DFT results

At the DFT-LDA level, Hf2RhAu3 [P4mm, no. 99] shows a density of states within about 0.2 eV of the Fermi level of 0.461 states/eV per atom.